DFT results

At the DFT (PBEsol) level, Ag4Be2GeS8Si (Amm2, orthorhombic) shows a conventional cell volume of 603.5 Å³, a number of atoms in the cell of 32 and a volume per atom of 18.86 Å³. At the PET-OMAD-S (machine-learned potential) level, Hf3Se8Zr (P1, triclinic) shows a unit-cell volume of 266.5 Å³ and a number of formula units Z of 1. At the r2SCAN meta-GGA level, Ru3W (I4/mmm, tetragonal) shows a unit cell volume (16 atoms) of 225.4 Å³ and a volume per atom of 14.09 Å³. At the r2SCAN+rVV10 level, Ca3Ga2Ge (Cmcm) shows a volume of the unit cell (24 atoms) of 608.4 Å³ and a volume per atom of 25.35 Å³. At the optB86b-vdW level, CTa (P63/mmc, hexagonal) shows a cell volume of 52.33 Å³, a number of atoms in the cell of 4 and a volume per atom of 13.08 Å³. According to PET-MAD-S 1.6 (machine-learned potential), As2In7Sb5 (R3m, rhombohedral) has a volume of the conventional unit cell (hexagonal axes, 42 atoms) of 1387 Å³. At the HSE06 hybrid DFT level, Ir3Nb (Pm-3m, cubic) shows a volume of the conventional unit cell (Z = 1) of 58.42 Å³ and a volume per atom of 14.60 Å³. According to SevenNet-0 (machine-learned potential), Fe2GaPdPtSi (P4mm, tetragonal) has a cell volume V of 79.46 Å³, a number of formula units Z of 1 and a volume per atom of 13.24 Å³. According to DFT (PBEsol), AsBInN (R3m, rhombohedral) has a conventional cell volume (hexagonal axes, 12 atoms) of 177.2 Å³. At the DFT (PBEsol) level, As2CdPb (P-4m2, tetragonal) shows a volume of the unit cell (4 atoms) of 118.1 Å³ and a volume per atom of 29.54 Å³. According to rev-vdW-DF2, AlNTi2 (P63/mmc, hexagonal) has a volume of the conventional unit cell of 104.4 Å³ and a number of atoms in the cell of 8. At the r2SCAN+rVV10 level, rutile O2Ti (P42/mnm, tetragonal) shows a unit cell volume of 62.04 Å³, a number of formula units Z of 2 and a volume per atom of 10.34 Å³. According to DFT (PBEsol), KTlMnSnI6 (R3) has a volume of the unit cell (hexagonal axes) of 1171 Å³ and a number of atoms in the cell of 30. At the r2SCAN+D4 level, AsBi2Se2 (C2/m, monoclinic) shows a volume of the unit cell of 560.0 Å³, a number of atoms in the cell of 20 and a volume per atom of 28.00 Å³. At the DFT (PBE) level, Co3GeMoSi3 (R3, rhombohedral) shows a unit cell volume (hexagonal axes, Z = 3) of 298.7 Å³ and a volume per atom of 12.45 Å³. According to r2SCAN+rVV10, 3C-CSi (F-43m, cubic) has a unit-cell volume of 82.48 Å³, a number of formula units Z of 4 and a volume per atom of 10.31 Å³. According to SevenNet-l3i5 (machine-learned potential), ordered Ge0.5Sn0.5O2 (Pmn21, orthorhombic) has a unit cell volume of 133.8 Å³ and a number of atoms in the cell of 12. According to MACE-MPA-0 (machine-learned potential), CdCs6NiO2 (P-6m2, hexagonal) has a unit-cell volume of 491.6 Å³ and a number of formula units Z of 1. At the DFT (PBE) level, As2S6TiTl2 (P-3, trigonal) shows a cell volume of 280.1 Å³, a number of atoms in the cell of 11 and a volume per atom of 25.46 Å³. According to DFT (PBEsol), fluorite CdF2 (Fm-3m) has a conventional cell volume of 155.9 Å³ and a number of atoms in the cell of 12. At the r2SCAN meta-GGA level, CuFeKS3Tl (P2/c, monoclinic) shows a unit cell volume of 387.9 Å³ and a number of formula units Z of 2. According to r2SCAN meta-GGA, SbSr (P63/mmc, hexagonal) has a unit cell volume (Z = 4) of 299.8 Å³. According to r2SCAN+U, Li2Ni4Si4O13 (P-1) has a unit cell volume of 468.7 Å³ and a number of atoms in the cell of 46. According to r2SCAN meta-GGA, Sc3InAl2N6 (P-3m1) has a unit cell volume (12 atoms) of 127.2 Å³ and a volume per atom of 10.60 Å³.